{"compound": "tetragonal Hf10AgSb5", "space_group": "I422", "method": "r2SCAN", "formation energy per atom [eV atom⁻¹]": -0.49}